Compound	Space group	Method	Result
Nb5Ru6Sn	Immm, No. 71	r2SCAN	conventional cell volume 380.6 Å³; number of formula units Z 2
Ta2NbMoC3	R3m	PBEsol	conventional cell volume (hexagonal axes, Z = 3) 249.0 Å³
AlGaO3	R32, No. 155	PET-OMat-S (machine-learned potential)	conventional cell volume (hexagonal axes) 565.2 Å³; number of formula units Z 12; volume per atom 9.419 Å³
AsSeTa	Pbcm, No. 57	r2SCAN	conventional cell volume 231.7 Å³; number of atoms in the cell 12